r²SCAN predicts that La2Pt8Si [Amm2] has an energy above hull of 0.0 meV/atom, a cohesive energy of 6.30 eV/atom, a states at Fermi level of 0.43 per eV per atom, an unenhanced Sommerfeld coefficient of 11.0 mJ/(mol K²), a density of 15.02 g/cm³ and a formation energy with spin-orbit coupling of -0.997 eV/atom.

r²SCAN gives Ca3Zn2P4 [No. 12] an energy above hull of 27 meV/atom, a cohesive energy of 3.54 eV/atom, a states at Fermi level of 0.06 per eV per atom, an unenhanced Sommerfeld coefficient of 1.35 mJ/(mol K²) and a density of 3.41 g/cm³.

r²SCAN predicts that CdPdF6 [R-3] has an isochoric heat capacity (50 K) of 40.8 J/(mol K), an isochoric heat capacity (100 K) of 85.6 J/(mol K), an isochoric heat capacity (200 K) of 139.2 J/(mol K), an isochoric heat capacity (298 K) of 164.8 J/(mol K), an isochoric heat capacity (600 K) of 188.8 J/(mol K) and an isochoric heat capacity (1000 K) of 196.0 J/(mol K).

PBEsol+DMFT gives Fe3Ge [Cmcm] an electronic heat capacity coefficient γ of 97.80 mJ/(mol K²).

r2SCAN+rVV10 predicts that Zr0.42Al0.23Hf0.18Si0.17O1.885 glass (remark: a learned potential made the glass) has a vibrational entropy at 300 K of 2.03 k_B per atom and a zero-point energy of 79.4 meV/atom.

r2SCAN, harmonic, at constant volume gives Zr4RhN2 [No. 139] a harmonic heat capacity at 298 K by r2SCAN of 151.2 J/(mol K).

r²SCAN predicts that Zr3Tc2Au [P4/mmm] has an energy above hull of 0.0 meV/atom, a cohesive energy of 6.03 eV/atom, a states at Fermi level of 0.66 per eV per atom, an unenhanced Sommerfeld coefficient of 9.30 mJ/(mol K²), a density of 10 g/cm³ and a formation energy with spin-orbit coupling of -0.535 eV/atom.

r²SCAN gives Hf2RhPd [No. 12] an energy above hull of 1 meV/atom, a cohesive energy of 6.38 eV/atom, a states at Fermi level of 0.64 per eV per atom, an unenhanced Sommerfeld coefficient of 6.08 mJ/(mol K²), a density of 13.01 g/cm³ and a formation energy with spin-orbit coupling of -0.817 eV/atom.

r²SCAN predicts that Sc6WO12 [No. 148] has an isochoric heat capacity (50 K) of 34 J/(mol K), an isochoric heat capacity (100 K) of 122 J/(mol K), an isochoric heat capacity (200 K) of 274 J/(mol K), an isochoric heat capacity (298 K) of 355 J/(mol K), an isochoric heat capacity (600 K) of 437 J/(mol K) and an isochoric heat capacity (1000 K) of 460 J/(mol K).

PBEsol+DMFT predicts that ZrNiSi [No. 129] has an electronic heat capacity coefficient γ of 4.608 mJ/(mol K²).

r2SCAN+rVV10 predicts that KTlPo2 [No. 140] has an energy above hull of 41 meV/atom, a cohesive energy of 2.57 eV/atom, a states at Fermi level of 0.04 per eV per atom, an unenhanced Sommerfeld coefficient of 0.40 mJ/(mol K²), a density of 7.56 g/cm³ and a formation energy with spin-orbit coupling of -0.504 eV/atom.

PET-OMAD-S (machine-learned potential) gives monoclinic silver(I) carbonate (Ag2CO3) (pressure: 4 GPa) a lowest optical phonon at the zone centre (negative if imaginary) of 25.64 cm⁻¹, a mean linear thermal expansion coefficient at 300 K of 18.66 10⁻⁶/K, a mean Grüneisen parameter at 300 K of 1.832, a heat capacity at constant pressure at 300 K of 109.14 J/(mol K) and an entropy at 298.15 K of 148.86 J/(mol K). Experimentally, Ag2CO3 (P21/m) at ambient pressure has a heat capacity of 26.8 cal/(mol K) (298 K). Experimentally, Ag2CO3 (monoclinic, P21/m) at ambient pressure has a standard entropy of 167 J/(mol K) (298 K).

a learned potential, harmonic, at constant volume, without any electrons' part, on a structure that the potential relaxed and DFT didn't gives Sr7Mg2Cd14SnAs16 [No. 164] (element: Sn) a harmonic heat capacity at 298 K by a learned potential of 964 J/(mol K).

r²SCAN gives MnPd6Cu2 [C2/m] an energy above hull of 24 meV/atom, a cohesive energy of 4.16 eV/atom, a states at Fermi level of 0.59 per eV per atom, an unenhanced Sommerfeld coefficient of 12.42 mJ/(mol K²) and a density of 10.67 g/cm³.

r²SCAN predicts that MnFeGa [No. 194] has an energy above hull of 72 meV/atom, a cohesive energy of 3.68 eV/atom, a states at Fermi level of 0.22 per eV per atom, an unenhanced Sommerfeld coefficient of 1.53 mJ/(mol K²) and a density of 7.50 g/cm³.

PBEsol+DMFT gives HfNbIr4Zn2 [No. 123] an electronic heat capacity coefficient γ of 5.504 mJ/(mol K²).